First-principles data

H₅NBr₂ (space group Imm2, No. 44) by DFT (LDA) => cell volume V (Z = 2) 233.5 Å³